When Bi₂AuBa₄ [R3̄m] is calculated with r²SCAN+rVV10, the V_zz(Bi) is 0.59 ×10²¹ V/m², the Bi quadrupolar asymmetry parameter η_Q is 0.00, the Bi NQCC (absolute value) is 5.99 MHz and the frequency of the uppermost Bi NQR line is 0.999 MHz.
We ran r²SCAN+U on PuK₂Cl₆ [C2/m] and found that its V_zz(K) is -0.83 ×10²¹ V/m², its K quadrupolar asymmetry parameter η_Q is 0.32, its K NQCC (absolute value) is 1.22 MHz and its frequency of the uppermost K NQR line is 0.619 MHz.
When Sc7P3 [P63mc] is calculated with DFT (r2SCAN), the V_zz(P) is -3.15 ×10²¹ V/m² and the P quadrupolar asymmetry parameter η_Q is 0.45.
When InZr₄C₂S [P6̄m2] is calculated with DFT (r2SCAN), the V_zz(S) is 2.78 ×10²¹ V/m², the S quadrupolar asymmetry parameter η_Q is 0.00, the S NQCC (absolute value) is 4.67 MHz and the frequency of the uppermost S NQR line is 2.34 MHz.
When LaSeS [P4/nmm] is calculated with DFT (r2SCAN), the V_zz(S) is -2.95 ×10²¹ V/m², the S quadrupolar asymmetry parameter η_Q is 0.00, the S NQCC (absolute value) is 4.95 MHz and the frequency of the uppermost S NQR line is 2.47 MHz.
We ran DFT (r2SCAN) on CdMgBaF₆ [Imma] and found that its V_zz(Ba) is -15.7 ×10²¹ V/m², its Ba quadrupolar asymmetry parameter η_Q is 0.10, its Ba NQCC (absolute value) is 89.5 MHz, its frequency of the uppermost Ba NQR line is 44.8 MHz, its V_zz(Mg) is 1.20 ×10²¹ V/m² and its Mg quadrupolar asymmetry parameter η_Q is 0.38.
We ran r²SCAN+rVV10 on ordered TlBr₀.₈Cl₀.₂ [Immm] and found that its V_zz(Cl) is -0.50 ×10²¹ V/m², its Cl quadrupolar asymmetry parameter η_Q is 0.36, its Cl NQCC (absolute value) is 0.989 MHz and its frequency of the uppermost Cl NQR line is 0.505 MHz.
When ScY₃Te₄ [Cmmm] is calculated with r²SCAN+rVV10, the V_zz(Sc) is -0.03 ×10²¹ V/m².